1. face-centered cubic Zr: LDA unit cell volume (4 atoms) 86.33 Å³, volume per atom 21.58 Å³
2. Na3PO4 (#218): r²SCAN volume of the unit cell (Z = 2) 204.3 Å³, volume per atom 12.77 Å³